At the r2SCAN level, BaSiS₃ in C2/m, #12 shows a density of 3.416 g cm⁻³, an avg. NN distance rNN of 2.330 Å, a length of lattice vector a of 11.01 Å, a length of lattice vector b of 9.010 Å, a cell length c of 5.132 Å and a ∠(a, c) of the conventional cell of 92.38 °.
According to r2SCAN, Pd₃Au₂Al₂ in C2/m, #12 has an interband imaginary permittivity ε″ at 3 eV of 9.6 and an interband imaginary permittivity ε″ at 5 eV of 6.4.
At the HSE06 level, HfRuAl₂ in F4̄3m, #216 shows a calculated E_gap of 0.53 eV.
According to r2SCAN, TiV₂ in P6/mmm, #191 has a cell volume per atom of 14.7 Å3/atom.
According to r2SCAN, Ba₄Ce₃O₉(O₂) in P1̄, #2 has a calculated E_gap of 2.03 eV.
At the r2SCAN level, La₅RhAg₄ in P4/mmm, #123 shows an avg. Bader vol. (La) of 24.1 Å³, an avg. Bader vol. (Rh) of 27.2 Å³ and an avg. Bader vol. (Ag) of 29.8 Å³.
According to r2SCAN, SrPd₄SnAs₂ in P4/mmm, #123 has an unscreened Drude plasma energy of 4.59 eV, an unscreened plasma energy (minimum over polarisation directions) of 3.85 eV, a lowest volume plasmon energy Ep of 13.36 eV, a quasi-static Q_LSPR (−ε1/ε2) at 633 nm of 0.46, a solar absorptance αs (opaque) of 42 % and a visible light transmission (VLT) through a 10 nm film of 42 %.
According to PBEsol, KBa₂InBr₆ in R3, #146 has a bulk modulus B0 of 15 GPa.